DFT results

ordered LiBr0.75Cl0.25 [I-42m, no. 121] by r2SCAN+rVV10 → unit-cell volume 372.6 Å³, number of atoms in the cell 16